{"compound": "Ag3TlZrS4", "space_group": "P-43m", "method": "GGA-PBEsol", "cell volume [Å³]": 233.9, "number of atoms in the cell": 9}
{"compound": "LuAuOSe", "space_group": "Cmme", "method": "GGA-PBEsol", "unit cell volume (Z = 4) [Å³]": 282.9}
{"compound": "SnHf3O8", "space_group": "Cmmm", "method": "GGA-PBE", "volume of the unit cell [Å³]": 304.7, "number of atoms in the cell": 24, "volume per atom [Å³]": 12.69}
{"compound": "gamma-CuI", "space_group": "F-43m", "method": "r²SCAN", "unit cell volume [Å³]": 218.1, "number of atoms in the cell": 8, "volume per atom [Å³]": 27.26}
{"compound": "rock-salt VC", "method": "AM05", "conventional cell volume [Å³]": 70.06, "number of atoms in the cell": 8}
{"compound": "Sc5GeNb18S36", "space_group": "P312", "method": "r²SCAN", "unit-cell volume [Å³]": 1145, "number of formula units Z": 1}
{"compound": "Rb2TeSe4", "space_group": "C2/m", "method": "GGA-PBEsol", "volume of the unit cell [Å³]": 437.9, "number of formula units Z": 2, "volume per atom [Å³]": 31.28}
{"compound": "Co2NiSn", "space_group": "Fm-3m", "method": "DFT-LDA", "unit cell volume [Å³]": 195.0, "number of formula units Z": 4}